DFT results

Calculations on tetragonal ZnAl$_{2}$HfN$_{4}$ (I$\bar{4}$2m, tetragonal) with RPA@r²SCAN (remark: doubtful: it includes the strain energy of another functional's geometry) yield a formation energy from the elements of -1.2 eV per atom.
Calculations on monoclinic Ba$_{2}$BSe$_{4}$ (P2$_{1}$/m, monoclinic) with r²SCAN+rVV10 yield a C44 of 20.8 GPa, a C55 of 19.6 GPa, a C66 of 19.0 GPa, a C15 of -14.2 GPa, a C25 of 2.4 GPa and a C35 of -6.2 GPa.
Calculations on hexagonal BaSr (P$\bar{6}$m2, hexagonal) with HSE06 yield a formation energy from the elements of 0.0 eV per atom.
With r²SCAN, we obtain for the (10-10) surface of CeCo4B (P6/mmm) a surface energy per unit area of 2.0 J m-2.
Calculations on monoclinic C$_{14}$H$_{17}$ClO$_{3}$S (P2$_{1}$, monoclinic) with r²SCAN+rVV10 yield an electron effective mass along the b axis of 15 m_0 and an electron effective mass along [100] of 17 m_0.
With HSE06 + SOC, we obtain for electrons in pyrochlore Y2Ge2O7 (Fd-3m) a S (300 K, doping 1e+18 cm⁻³) of -353 μV K⁻¹, a S (300 K, doping 1e+19 cm⁻³) of -168 μV K⁻¹ and a S (300 K, doping 1e+20 cm⁻³) of -48 μV K⁻¹.
Calculations on hexagonal Zr$_{7}$Bi$_{2}$ (P$\bar{6}$2m, hexagonal) with r²SCAN yield a bulk elastic modulus of 95 GPa.
With r²SCAN+rVV10, we obtain for BaSnOS (Pbcm) a main component V$_{zz}$ of the EFG tensor at Ba of 14.8 ×10²¹ V/m², an EFG asymmetry parameter η at the Ba site of 0.61, a size of the Ba NMR quadrupolar coupling C$_{Q}$ of 84.5 MHz, a position of the highest-frequency peak in the barium NQR spectrum of 44.8 MHz, a main component V$_{zz}$ of the EFG tensor at Sn of -23.2 ×10²¹ V/m² and an EFG asymmetry parameter η at the Sn site of 0.16.
Calculations on triclinic MnIn$_{2}$Se$_{3}$S (P1, triclinic) with r²SCAN+rVV10 yield a C11 of 45.2 GPa, a C12 of 28.2 GPa, a C13 of 28.7 GPa, a C22 of 45.2 GPa, a C23 of 28.7 GPa and a C33 of 49.8 GPa.
With r²SCAN, we obtain for monoclinic Cd$_{2}$Ge$_{2}$AsP$_{3}$ (100) (C2, monoclinic) (terminated by a half layer of P over CdGe, from the bulk band edges) a surface electron affinity χ of 4.4 eV.
Calculations on Zr$_{3}$AlC$_{2}$ MAX phase (P6$_{3}$/mmc, hexagonal) with r²SCAN yield a net spin moment of 0.0 μB/atom.
Calculations on tetragonal Ti$_{2}$Cu$_{2}$GeSi (001) (P4/nmm, tetragonal) with r²SCAN yield a surface energy per unit area of 1.6 J m-2.
With r²SCAN+rVV10, we obtain for triclinic C$_{3}$H$_{3}$N$_{7}$O$_{3}$ (P$\bar{1}$, triclinic) a B/G of 1.89, a longitudinal elastic wave velocity (v$_{l}$) of 3.90 km s⁻¹, a shear-wave speed c$_{s}$ of 2.17 km s⁻¹, a mean sound speed of 2.42 km s⁻¹, a θ$_{Debye}$ of 329 K and a minimum lattice thermal conductivity κ$_{min}$ of 0.96 W/m-K.
Calculations on tetragonal Sc$_{4}$FeZn$_{3}$ (P4/mmm, tetragonal) with HSE06 yield a computed bandgap energy of 0.0 eV.
With r²SCAN, we obtain for MnFeCo14 (Cmmm) an ω$_{p}$ of 7.03 eV, an rms Fermi velocity ⟨v_F²⟩^(1/2) of 5.06 ×10⁵ m/s, an interconnect figure of merit ρλ of 6.58 ×10⁻¹⁶ Ω m², a min. plasma freq. of 6.53 eV, a maximum Drude plasma frequency of 7.39 eV and a ρ$_{0λ}$ along the best axis of 5.48 ×10⁻¹⁶ Ω m².
With r²SCAN+rVV10, we obtain for NbGa$_{3}$ (001) grown on B$_{4}$C (010) a shortest interatomic distance across the interface of 2.02 Å.